First-principles data

At the DFT (r2SCAN) level, orthorhombic Y3Cu4Zn2 (#38) shows an atomic volume of 18.2 Å³/atom.